Computed values

## PbInMoF6 (P-31c)
r2SCAN+U results
computed direct gap E_g^dir: 2.97 eV
computed energy gap including spin-orbit interaction: 2.49 eV

## SiN2 (Pa-3), nitrogen-site sulfur
r2SCAN with HSE06 band edges results
300 K emission peak width (FWHM) for capture of a VBM hole by the 0 charge state: 0.86 eV

## Na2BaCaBr6 (R3)
HSE06 results
computed direct gap E_g^dir: 5.73 eV
computed energy gap including spin-orbit interaction: 5.58 eV
computed minimum direct band gap with spin-orbit coupling: 5.58 eV

## Zr3Zn4Ga2 (C2/m)
r2SCAN results
remark: metallic, and in good metals electrons carry most of the heat
K/μ: 1.40
longitudinal sound velocity: 5.66 km s⁻¹
transverse elastic wave velocity v_t: 3.42 km s⁻¹
Debye-averaged speed of sound: 3.78 km s⁻¹
Debye temperature (Θ_D): 437 K
minimal lattice thermal conductivity (k_min): 1.0 W/mK

## CuMg2GaS4 (110) surface (I-42m), Mg2S2-terminated, with CuGaS2 beneath, from the bulk band edges
r2SCAN results
E_vac − E_VBM: 5.39 eV

## amorphous La0.73Hf0.27O1.64
r2SCAN results
remark: a learned potential made the glass
DC dielectric constant: 24.5

## Cs2KMoBrF5 (I4mm), +3% biaxial strain in the (001) plane, other dimensions held
LDA results
magnetization M: 0.30 μB/atom

## Ni2FeGeO6 (P1)
r2SCAN+U results
electron effective mass m_e* at 2° from c: 1.4 mₑ
electron m* (∥ a): 7.7 mₑ

## FrMn5Se8 (C2/m)
r2SCAN results
magnetization M: 1.43 μB/atom

## KLiCN2 (P2/c)
r2SCAN results
V_zz at the K nucleus: 1.91 ×10²¹ V/m²
quadrupole asymmetry parameter for potassium: 0.61
K quadrupolar coupling constant C_Q (absolute value): 2.78 MHz
highest-frequency K NQR line: 1.47 MHz
V_zz at the Li nucleus: 0.22 ×10²¹ V/m²
quadrupole asymmetry parameter for lithium: 0.81

## Sc3RuZn8 (R3m)
r2SCAN results
resistivity–mean free path product along the worst axis: 35.5 ×10⁻¹⁶ Ω m²

## KAgAl2Br8 (P-3)
r2SCAN+rVV10 results
m_n* parallel to the (001) plane: 0.37 mₑ
electron effective mass along [001]: 0.35 mₑ